Calculated properties

Formula  Symmetry  Method  Q_LSP (−ε′/ε″) at 633 nm  Opaque-surface solar absorptance α_sol [%]  Visible transmittance T_vis at a film thickness of 10 nm [%]  Interband ε2 averaged over 800–2500 nm
CeMgNi4  F-43m  r²SCAN  0.15  38  19  54